Computed values

[HSE06, with r²SCAN's spin-orbit correction] orthorhombic MgCu2GeSe4 (space group Pmn2_1), light: sun, lifetime: 1, gap: HSE06, bands: semilocal: computed band gap Eg in the photovoltaic cell = 1.35 eV